Calculated properties

HSE06 with spin–orbit coupling run on CuAuAl2Te4 (No. 82), electron transport finished: S (300 K, doping 1e+18 cm⁻³) = -231 μV/K, S (300 K, doping 1e+19 cm⁻³) = -82 μV/K, S (300 K, doping 1e+20 cm⁻³) = -66 μV/K
r2SCAN+rVV10 run on Cmcm InPO4(011) on P-4m2 Si3Ge(110) [diamond structure (100)] finished: d_min (film–substrate) = 1.73 Å, dipole-induced potential shift at the interface = 0.398 eV
GW (G0W0 from HSE06) run on Cd4MgHgSe4Te2 (Pmn21), 2 + 2 superlattice finished: calculated band gap E_g = 1.42 eV
DFT (r2SCAN) run on hafnium digermanide (HfGe2) (No. 63) finished: 0 K compliance matrix element S11 = 6.01 1/TPa, 0 K compliance matrix element S22 = 7.42 1/TPa, 0 K compliance matrix element S33 = 5.38 1/TPa, 0 K compliance matrix element S12 = -1.92 1/TPa, 0 K compliance matrix element S13 = -1.53 1/TPa, 0 K compliance matrix element S23 = -1.70 1/TPa
r2SCAN+rVV10 run on Ag2AuGeSe4 (No. 82) finished: Drude plasma frequency = 2.58 eV, Fermi-surface rms average of v_F = 2.81 ×10⁵ m/s, interconnect figure of merit ρλ = 23.5 ×10⁻¹⁶ Ω m², min. plasma freq. = 2.46 eV, largest principal value of ω_p = 2.63 eV, ρλ along the most favorable axis = 21.1 ×10⁻¹⁶ Ω m²
r2SCAN+rVV10 run on tetragonal TiH2(101) on a tetragonal ZnGeP2(101) substrate (remark: this method failed a lab check: work of separation) finished: work of separation = 1.29 J/m²
r2SCAN+rVV10 run on teepleite (Na2H4BO4Cl), F-for-Cl substitution, 1 out of 4 finished: energy of substitution = -1.22 eV
DFT (r2SCAN) run on lanthanum monogermanide (LaGe) (No. 63) finished: K_0 = 65 GPa
DFT (r2SCAN) run on CsIrWO6 (No. 74) finished: total magnetic moment per atom = 0.00 μ_B/atom
r2SCAN+U run on BaCo3O6 (No. 12), at T = 600 K finished: heat-carrier mean free path (median) = 12 nm, thermal-conductivity-weighted median phonon group velocity = 4.2 km/s, median relaxation time of heat-carrying phonons = 2.7 ps
r2SCAN with spin–orbit coupling run on three-layer Aurivillius La2Bi2Ti3O12, electron transport finished: S (300 K, doping 1e+18 cm⁻³) = -463 μV/K, S (300 K, doping 1e+19 cm⁻³) = -265 μV/K, S (300 K, doping 1e+20 cm⁻³) = -96 μV/K, S (300 K, doping 1e+21 cm⁻³) = -44 μV/K
DFT (r2SCAN) run on YScCr2B8 (No. 10) finished: Fermi-level DOS projected onto Y 4d orbitals (per eV per Y atom) = 0.076, Fermi-level DOS projected onto Sc 3d orbitals (per eV per Sc atom) = 0.096, Fermi-level DOS projected onto Cr 3d orbitals (per eV per Cr atom) = 0.10, Fermi-level DOS projected onto B 2p orbitals (per eV per B atom) = 0.012
DFT (r2SCAN) run on Sc4NiPd2 (No. 166) finished: average volume per atom = 19.2 Å3/atom
RPBE run on Zr3NbN4 (No. 65), (100) face finished: RPBE E_ad(CO) = -1.07 eV
DFT (r2SCAN) run on Ir3Sn3Ge4 (No. 229) finished: average volume per atom = 18.4 Å3/atom
DFT (r2SCAN) run on ZrRuSi (Pnma) finished: C11 = 296 GPa, C12 = 107 GPa, C13 = 154 GPa, C22 = 290 GPa, C23 = 178 GPa, C33 = 278 GPa
r2SCAN+U run on Fe2P2O7 (P-1) finished: shear modulus μ = 51.0 GPa, Young's modulus (Y) = 133 GPa, Poisson ratio (ν) = 0.30, density ρ = 3.85 g/cc, inverse volume compressibility = 92.9 GPa, universal elastic anisotropy index = 2.0
DFT (LDA) run on AgZn2Al3 (P2/m) finished: electronic density of states near the Fermi level (within about 0.4 eV) = 0.309 states/eV per atom
DFT (r2SCAN) run on Au2Al (No. 62), (011) face finished: E_surf = 0.94 J/m²
DFT (r2SCAN) run on K2SrPuF8 (No. 119) finished: E_above_hull = 9 meV atom⁻¹, cohesion energy = 4.90 eV/atom, density ρ = 4.76 g/cc, ΔH_f (incl. SOC) = -3.746 eV/atom
r2SCAN, from the optical spectrum run on La3Pd7Ge4 (No. 12) finished: conduction-electron plasma energy = 2.67 eV
r2SCAN with HSE06 band edges run on cubic yttria, N-for-O substitution finished: emission FWHM at 300 K for electron capture in charge state 0 = 0.64 eV
DFT (r2SCAN) run on SrAg5Zn2 (No. 71) finished: average volume per atom = 20.1 Å3/atom
hybrid DFT (HSE06) run on Cu3Ta7O19 (No. 176) finished: calculated direct band gap = 2.63 eV, calculated energy gap including spin-orbit interaction = 2.43 eV, calculated minimum direct band gap with spin-orbit coupling = 2.60 eV
DFT (r2SCAN) run on HfZrSbP (No. 186) finished: imaginary part of the interband dielectric function at 3 eV = 18, imaginary part of the interband dielectric function at 5 eV = 8.9
MACE-MPA-0 (machine-learned potential) run on BaCo2GeP (No. 107) finished: G_VRH = 39.42 GPa, Hill Young's modulus E_H = 101.5 GPa, elastic tensor component C11 = 133.5 GPa, elastic tensor component C12 = 43.90 GPa, elastic tensor component C13 = 65.33 GPa, elastic tensor component C33 = 103.2 GPa
r2SCAN+rVV10 run on Au3Sn2Sb2 (No. 12) finished: Sn-site V_zz = -5.58 ×10²¹ V/m², (V_xx − V_yy)/V_zz at the Sn site = 0.24, Sb-site V_zz = 10.3 ×10²¹ V/m², (V_xx − V_yy)/V_zz at the Sb site = 0.46, magnitude of the Sb quadrupole coupling constant = 135 MHz, highest Sb NQR frequency = 39.1 MHz
DFT (r2SCAN) run on a-W–P–N (67 at.% W, 5 at.% P and 28 at.% N) (remark: a learned potential made the glass; not converged) finished: thermopower at 300 K = -2.1 μV/K
r2SCAN+rVV10 run on La2YMgO (No. 123) finished: mean Bader charge on lanthanum atoms = 0.68 e, mean Bader charge on yttrium atoms = 0.71 e, mean Bader charge on magnesium atoms = -0.54 e, mean Bader charge on oxygen atoms = -1.52 e
hybrid DFT (HSE06) run on CrB-type YGe (No. 63) finished: electronic density of states near the Fermi level (within about 0.4 eV) = 0.396 states/eV per atom
DFT (r2SCAN) run on CuMg4O5 (I4/mmm) (remark: the magnetic order is undecided) finished: maximum on-site magnetic moment = 0.65 Bohr magnetons, magnetization = 0.13 T, modulus of the electron spin polarization P(E_F) = 100 %, energetic preference for ferromagnetism over the lowest-lying alternative ordering = 0.0 meV per magnetic atom
DFT (r2SCAN) run on UNH (No. 166) finished: total magnetic moment per atom = 0.67 μ_B/atom